Computed values

Task: estimate the r²SCAN result for monoclinic Nd2SiO5 (P2_1/c) (300 K).
Answer: cubic forces at classical thermal displacements percent of harmonic 13, four phonon percent of heat carrying phonons scattering 6 and tunnelling percent of conductivity 14